{"compound": "MgInF5", "space_group": "Immm", "method": "PET-MAD-S 1.6 (machine-learned potential)", "V/N [Å³ per atom]": 13.6}
{"compound": "Co2RbAs2", "space_group": "I4/mmm", "method": "r²SCAN", "Re(ε) at 633 nm": -2.1, "imaginary part of the relative permittivity at 633 nm": 15}
{"compound": "AlCdSbSe", "space_group": "R3m", "method": "GGA-PBEsol", "electron effective mass [m0]": 0.07}
{"compound": "R-3m KNdS2(10-14) on a Fm-3m PbS(100) substrate", "method": "r2SCAN+rVV10", "interfacial work of separation [J m⁻²]": 0.881, "shortest nearest-neighbor distance across the interface [Å]": 2.87, "interface dipole Δ [eV]": -0.674}